Simulation summary

Crystal	Symmetry	Theory	Result
triclinic CaCl4	P-1	DFT (PBEsol)	unit-cell volume 258.4 Å³; number of formula units Z 2
cubic CrAl7	Fm-3m	r2SCAN meta-GGA	volume of the unit cell 497.6 Å³; number of formula units Z 4; volume per atom 15.55 Å³
monoclinic Y6SnAs2S3	C2/m	r2SCAN meta-GGA	conventional cell volume 573.8 Å³; number of formula units Z 2; volume per atom 23.91 Å³
cristobalite-type aluminum orthophosphate	I-4	DFT-LDA	volume of the conventional unit cell (Z = 2) 181.7 Å³
orthorhombic ThTeF2	Pmmn	rSCAN	volume of the unit cell (Z = 2) 155.6 Å³
tetragonal MgPt	P4/mmm	r2SCAN meta-GGA	volume of the conventional unit cell 30.90 Å³; number of atoms in the cell 2; volume per atom 15.45 Å³
ullmannite-type PdSbS	P2_13	PET-OMAD-S (machine-learned potential)	volume of the conventional unit cell (12 atoms) 234.1 Å³
monoclinic LiFe4CrO8	C2/m	r2SCAN+U	unit-cell volume (28 atoms) 287.3 Å³
rhombohedral KLaIn2Br6	R3	r2SCAN meta-GGA	unit cell volume (hexagonal axes) 1202 Å³; number of atoms in the cell 30
monoclinic BeAs2	P2_1/c	PET-OMat-S (machine-learned potential)	cell volume 473.4 Å³; number of formula units Z 8
Hf3Se4Te2	C2/m	optB88-vdW	cell volume (Z = 2) 504.4 Å³
AlB3N2P2	P3m1	DFT-LDA	volume of the unit cell (Z = 1) 77.58 Å³
monoclinic InHgBi2Sb2	Pm	PET-OMat-S (machine-learned potential)	conventional cell volume 195.0 Å³; number of formula units Z 1; volume per atom 32.50 Å³
cubic CaPb3Se4	Pm-3m	r2SCAN+rVV10	unit cell volume (Z = 1) 226.2 Å³
Au6STeCl2	C2	PET-OMat-S (machine-learned potential)	volume of the conventional unit cell (Z = 2) 479.9 Å³
cubic RhCd	P2_13	HSE06 hybrid DFT	volume of the conventional unit cell (8 atoms) 134.8 Å³
rhombohedral zinc tin nitride	R-3m	DFT (PBEsol)	unit cell volume (hexagonal axes) 133.1 Å³; number of formula units Z 3
Sc3Ag2Al	Cmmm	r2SCAN meta-GGA	cell volume 237.8 Å³; number of atoms in the cell 12; volume per atom 19.82 Å³
tetragonal ordered Sc0.6Al0.4N	I4/mmm	MACE-MPA-0 (machine-learned potential)	unit-cell volume 209.8 Å³; number of atoms in the cell 20; volume per atom 10.49 Å³
orthorhombic NaCaLaZn3O6	P2_12_12_1	r2SCAN meta-GGA	cell volume (Z = 4) 599.0 Å³; volume per atom 12.48 Å³
CuCoP2O7	C2	DFT (PBEsol)	unit cell volume (22 atoms) 233.2 Å³
orthorhombic ordered In0.4Al0.4Ga0.2P0.8As0.2	Imm2	r2SCAN meta-GGA	conventional cell volume (20 atoms) 457.3 Å³
rock-salt SnSe	Fm-3m	DFT (PBE)	volume of the conventional unit cell 221.5 Å³; number of formula units Z 4
ScGaTiO5	P21/c	r2SCAN+U	cell volume 647.7 Å³; number of formula units Z 8